compound  symmetry  functional  upper-to-lower edge frequency ratio of the lowest phonon band gap (machine-learning potential, 1 if no gap)  vibrational zero-point energy calculated with a machine learning force field [meV per atom]  harmonic lattice entropy at 298 K from ML force field phonons [J/(mol K)]  observed
MgWO4 (magnesium tungsten oxide)  P-1  a learned potential, harmonic, on a structure that the potential relaxed and DFT didn't  1.03  76.4  105.6  MgWO4 (monoclinic, P2/c): standard entropy = 101.2 J/(mol K) (298 K)